Calculated properties

formula & space group & system & method & remark & result & expt. \\
\hline
C10H10N2O8 & P-1 & - & r²SCAN+rVV10 & - & electron density of states mass 7.2 m_e; effective density of conduction states at 300 K 4.8e+20 per cm³; distance to the next conduction band 0.19 eV; hole mass 9.3 m_e; hole density of states mass 14 m_e; effective density of valence states at 300 K 1.3e+21 per cm³ & - \\
HfTiS2Se2 & Pm & neutral Se-on-S antisite (next to 2 Hf and 1 Ti), 24-atom cell, from the pure elements & optB88-vdW & doubtful: it includes the strain energy of another functional's geometry & formation energy 0.7 eV & - \\
CuFeC & P-3m1 & - & DFT-r2SCAN & the magnetic order is undecided & largest atomic moment 2.85 μB; magnetisation 0.95 T; size of the spin polarisation at Fermi level 51 %; lead of parallel spins over the best other order 0.0 meV per magnetic atom & - \\
BiCaSe2F & P4/nmm & - & r²SCAN+rVV10 & - & exfoliation energy 32.9 meV/Å²; exfoliation energy 54 meV/atom; layer ionisation energy 5.18 eV; layer electron affinity 4.17 eV & - \\
Sc5Pd4In & P4/mmm & - & DFT-r2SCAN & - & wavelength (dip in reflectance) 440 nm; reflectance (dip in reflectance) 27 % & - \\
Be2Na4K2O5 & P4_2/mnm & absolute temperature 600 K & DFT-r2SCAN & - & lattice thermal conductivity within one 100 nm grain (a) 1.9 W/(m K); lattice thermal conductivity within one 100 nm grain (b) 1.9 W/(m K); lattice thermal conductivity within one 100 nm grain (c) 1.1 W/(m K) & - \\
HfPdSn(110) grown on OsSb2(110) & - & - & r²SCAN+rVV10 with HSE06 band edges & - & valence offset (film less substrate) 0.52 eV; conduction offset (film less substrate) 0.21 eV & - \\
TiGeSe4 & Cmc21 & - & r²SCAN+rVV10 & - & field gradient Vzz (Ti) -3.03 ×10²¹ V/m²; field gradient's asymmetry (Ti) 0.03; quadrupole coupling size (Ti) 18.1 MHz; highest NQR line (Ti) 3.87 MHz; field gradient Vzz (Ge) -12.6 ×10²¹ V/m²; field gradient's asymmetry (Ge) 0.19 & - \\
Y3CuN & Cmcm & - & DFT-r2SCAN & metallic, and in good metals electrons carry most of the heat & bulk over shear modulus 2.17; longitudinal sound speed 4.93 km/s; transverse sound speed 2.63 km/s; mean sound speed 2.94 km/s; Debye temperature 318 K; minimum lattice thermal conductivity 0.75 W/(m K) & - \\
CsRb2AsBr6 & P21/c & - & r²SCAN+rVV10 & - & quadrupole coupling size (Rb) 9.47 MHz; highest NQR line (Rb) 4.91 MHz; field gradient Vzz (As) -1.58 ×10²¹ V/m²; field gradient's asymmetry (As) 0.54; quadrupole coupling size (As) 11.9 MHz; highest NQR line (As) 6.21 MHz & - \\
FeMnSi & Pnma & - & DFT-r2SCAN & - & formation energy -0.4 eV/atom & - \\
SnS (010) & Cmc2_1 & Sn termination above S, from the bulk band edges & r²SCAN+rVV10 & - & surface ionization energy 4.7 eV & SnS (Pnma): surface ionisation energy = 4.71 eV (single crystal, 300 K, XPS) \\
Tl2Cs3Br9 & P-3m1 & - & r²SCAN+rVV10 & - & theoretical least direct gap 0.41 eV; theoretical band gap with spin-orbit coupling 0.23 eV & - \\
Fe2MoB4 & Immm & - & DFT-r2SCAN & - & formation energy -0.3 eV/atom & - \\
Pd3Si & C2/m & - & DFT-r2SCAN & - & density of states within about 0.4 eV of the Fermi level 0.254 states/eV per atom & - \\
BVO4 & I4_1/amd & - & DFT-PBEsol & - & volume 8 Å³/atom & - \\